DFT results

crystal & symmetry & system & functional & remark & result \\
\hline
SiC & P3m1 & ε_[11-20] = -1.5%, uniaxial & AM05 & - & energy relative to the unstrained structure 3.502 meV/atom; uniaxial stress (tension positive) -7.243 GPa \\
ZrAs2O6F2 & P-3m1 & +1.2% uniaxial strain along [0001] & r2SCAN+D3(BJ) & doubtful: it relaxed to a cell whose proportions differ from the given one's by over 8% & energy relative to the unstrained structure -0.166 meV/atom; uniaxial stress (tension positive) 0.107 GPa \\
SrLu2S2H4 & I4/mmm & +0.5% uniaxial strain along [100] & PBEsol & - & energy relative to the unstrained structure 0.159 meV/atom; uniaxial stress (tension positive) 0.724 GPa \\
Ag2HgGeS2Te2 & C2 & -4.5% uniaxial strain along [010] & PBEsol & - & energy relative to the unstrained structure 3.804 meV/atom; uniaxial stress (tension positive) -0.954 GPa \\
Zr2VAl3 & R-3m & -2.4% uniaxial strain along [0001] & PET-OMat-S (machine-learned potential) & - & energy relative to the unstrained structure 5.151 meV/atom; uniaxial stress (tension positive) -3.803 GPa \\
FeCo3Au3 & Cm & ε_[100] = -1.5%, uniaxial & EAM (force field) & - & energy relative to the unstrained structure 0.315 meV/atom; uniaxial stress (tension positive) -0.450 GPa \\
HPbSeCl & C2/m & (001) in-plane biaxial strain of -1.5% & rVV10 & - & energy relative to the unstrained structure 0.301 meV/atom; mean in-plane stress σ∥ (positive = tensile) -0.146 GPa \\
MgZn5O6 & C222 & +0.8% biaxial strain in the (010) plane & PET-OMAD-S (machine-learned potential) & - & energy relative to the unstrained structure 0.459 meV/atom; mean in-plane stress σ∥ (positive = tensile) 0.785 GPa \\